Calculated properties

ScTiPd6 (P4/mmm) | r²SCAN | minimum Pd–Pd interatomic distance 2.74 angstrom | shortest Ti–Pd bond length 2.74 angstrom | shortest Sc–Pd bond length 2.78 angstrom